DFT results

## V4S7Se in R3m
PBE results
remark: another spin order may be lower
magnetic moment: 3.25 μB/formula unit

## ZnNiSi2O6 in C2/c
r2SCAN+U results
magnetic moment: 0.00 μB per formula unit